{"formula": "Fe4 Ir3 Pd1", "sg": "Pmmm", "xc": "DFT-r2SCAN", "enthalpy of formation [eV/atom]": -0.16}
{"formula": "Hf2RuRh", "sg": "P4/mmm", "case": "4 + 4 superlattice", "xc": "MS-PBEl", "remark": "doubtful: it includes the strain energy of another functional's geometry", "enthalpy of formation [eV/atom]": -0.87}
{"formula": "In1 Sc1 Se3 Zn1", "sg": "Cmcm", "xc": "AM05", "enthalpy of formation [eV/atom]": -0.96}
{"formula": "Cd2 Hg2 Se5 Zn1", "sg": "Cm", "xc": "DFT (LDA)", "enthalpy of formation [eV/atom]": -0.40}